{"formula": "cubic sodium bismuthide", "xc": "r2SCAN + spin-orbit coupling", "remark": "The undoped crystal's own electrons and holes change the coefficient by 10 μV/K or more up to 10¹⁹ per cm³ at 300 K, up to 10²⁰ at 600 K and up to 10²⁰ at 900 K, and the second set's often at heavier doping and lower temperature too. Those values, of which some even have their sign reversed, hang on the gap, and on giving electrons and holes the same relaxation time. r2SCAN can close a real gap. HSE06 gives these bands no gap", "undoped Seebeck coefficient α at 300 K (scattering rate ∝ DOS) [μV K⁻¹]": -45, "undoped Seebeck coefficient α at 600 K (scattering rate ∝ DOS) [μV K⁻¹]": -39, "undoped Seebeck coefficient α at 900 K (scattering rate ∝ DOS) [μV K⁻¹]": -31}
{"formula": "cadmium zinc plutonium oxide (Cd2ZnPuO6)", "sg": "R3", "xc": "DFT (r2SCAN)", "cell volume per atom [Å³ per atom]": 12.7}
{"formula": "schafarzikite-type MgSb2O4", "case": "Al_{Mg} defect, in the growth limit that most favours this defect", "xc": "r2SCAN with HSE06 band edges", "ΔE_f(q = +1) with the Fermi energy at the VBM [eV]": -1.81, "ΔE_f(q = 0) with the Fermi energy at the VBM [eV]": 1.47}
{"formula": "strontium bismuth sulfide (Sr4Bi2S)", "sg": "I4/mmm", "xc": "r2SCAN+rVV10", "density-of-states mass of conduction electrons [m0]": 0.11, "N_c at 300 K [cm⁻³]": 9.5e+17, "energy separation between the two lowest conduction bands [eV]": 0.35, "valence-band hole effective mass [m0]": 0.41, "hole DOS effective mass [m0]": 0.63, "effective DOS N_v (T = 300 K) [cm⁻³]": 1.3e+19}
{"formula": "TlSrTaS4", "sg": "P21/m", "xc": "r2SCAN+rVV10", "remark": "elastically unstable", "elastic constant C44 [GPa]": 6.5, "elastic constant C55 [GPa]": 15.6, "elastic constant C66 [GPa]": -4.0, "elastic constant C15 [GPa]": -11.0, "elastic constant C25 [GPa]": -1.0, "elastic constant C35 [GPa]": 3.2}
{"formula": "La-Y-Au compound LaY5Au6", "sg": "Cmmm", "xc": "DFT (r2SCAN)", "theoretical band gap [eV]": 0.00}
{"formula": "ordered Hf0.5Zr0.5O2", "sg": "P-1", "xc": "DFT (r2SCAN)", "formation energy per atom [eV per atom]": -3.77}
{"formula": "NaAg(BF4)2", "sg": "R-3", "xc": "DFT (r2SCAN)", "effective mass of electrons [m0]": 0.83}
{"formula": "monolayer PdS2 on 1T-TaS2", "xc": "r2SCAN+rVV10", "energy per unit area to separate the interface into unrelaxed slabs [J/m2]": 0.280, "interfacial spacing [angstrom]": 3.09, "contact work function [eV]": 5.19, "shift of the vacuum level caused by the 2D overlayer [eV]": -0.0219}
{"formula": "Ag-Cd compound Ag7Cd", "sg": "Fm-3m", "case": "(331) slab", "xc": "DFT (r2SCAN)", "E_surf [J/m2]": 1.02}
{"formula": "Ba-Mg-Au-Ga compound Ba2MgAu3Ga4", "sg": "P-4m2", "xc": "DFT (r2SCAN)", "formation energy per atom [eV per atom]": -0.56}
{"formula": "cesium hexafluorohafnate", "sg": "P-3m1", "xc": "hybrid DFT (HSE06)", "highest phonon frequency as q → 0 including the nonanalytic term [cm⁻¹]": 579}
{"formula": "Sr3FeN3", "sg": "Cmcm", "xc": "DFT (r2SCAN)", "first-neighbor distance r(Fe–N) [angstrom]": 1.81, "first-neighbor distance r(Sr–N) [angstrom]": 2.48}
{"formula": "uranium tin telluride (USnTe4)", "sg": "Cmc21", "xc": "r2SCAN+rVV10", "distance to the convex hull [meV atom⁻¹]": 25, "E_coh per atom [eV per atom]": 3.86, "theoretical density [g/cm^3]": 7.35, "formation energy per atom including spin-orbit coupling [eV per atom]": -0.609}
{"formula": "Na3TiF8", "sg": "Cmcm", "xc": "DFT (r2SCAN)", "distance to the convex hull [meV atom⁻¹]": 26, "E_coh per atom [eV per atom]": 4.32, "theoretical density [g/cm^3]": 2.80}
{"formula": "Ba-Li-Al compound Ba2Li3Al", "sg": "Cm", "case": "with the lattice vectors of Ba2Zn3Al", "xc": "DFT-PBEsol", "remark": "doubtful", "ρ(300 K) [uOhm cm]": 176.2}
{"formula": "NaFrPo", "sg": "P4/nmm", "xc": "r2SCAN+rVV10", "theoretical band gap [eV]": 1.55}
{"formula": "orthorhombic silicon disulfide", "case": "mobile holes (h⁺)", "xc": "HSE06 + spin-orbit coupling", "maximum power factor divided by relaxation time at 300 K [×10¹⁰ W/(m K² s)]": 12, "maximum power factor divided by relaxation time at 600 K [×10¹⁰ W/(m K² s)]": 24, "maximum power factor divided by relaxation time at 900 K [×10¹⁰ W/(m K² s)]": 34}
{"formula": "gold chromium tin selenide (AuCrSnSe3)", "sg": "Cmcm", "xc": "DFT (r2SCAN)", "remark": "may be too low, without LO-TO splitting", "maximum phonon frequency [cm⁻¹]": 261}
{"formula": "P2N6H10S", "sg": "P21/c", "case": "V_{N} defect, 4e site (0.17, 0.62, 0.68)", "xc": "r2SCAN+rVV10 with HSE06 band edges", "remark": "further charges may be stable", "no. of unpaired e⁻ (charge +1)": 0.00, "no. of unpaired e⁻ (charge 0)": 1, "no. of unpaired e⁻ (charge -1)": 0.00}
{"formula": "Ag4Sn2Te5", "sg": "R-3m", "xc": "r2SCAN+rVV10", "unscreened plasma frequency [eV]": 2.50, "Fermi velocity v_F (rms) [×10⁵ m/s]": 3.80, "interconnect figure of merit ρλ [×10⁻¹⁶ Ω m²]": 33.7, "smallest intraband plasma frequency [eV]": 1.59, "maximum Drude plasma frequency [eV]": 2.85, "resistivity scaling figure of merit ρλ for the best axis [×10⁻¹⁶ Ω m²]": 26.6}
{"formula": "NaSiBO4", "sg": "P63", "xc": "DFT (r2SCAN)", "elastic constant C11 [GPa]": 207, "elastic constant C12 [GPa]": 54.9, "elastic constant C13 [GPa]": 33.6, "elastic constant C33 [GPa]": 182, "elastic constant C44 [GPa]": 70.2}
{"formula": "CdCu2GeSe3Te", "sg": "Cm", "case": "uniaxial strain ∥ [010]: -0.5%", "xc": "DFT (r2SCAN)", "a-axis lattice constant [angstrom]": 8.327, "unit-cell edge length b [angstrom]": 8.256, "c-axis length [angstrom]": 6.992, "theoretical density [g/cm^3]": 5.762, "mean nearest-neighbour distance [angstrom]": 2.462, "shortest bond length from Se to its first coordination sphere [angstrom]": 2.409}
{"formula": "strontium copper scandium oxide (Sr15Cu8ScO24)", "sg": "C2", "xc": "r2SCAN+U", "formation energy per atom [eV per atom]": -2.40}